Formula  Symmetry  Theory  E$_{form}$ [eV atom⁻¹]
La$_{2}$TlH$_{2}$  I4/mmm, no. 139  r²SCAN  -0.7
KNaTi2O5  Cmme  r²SCAN  -2.8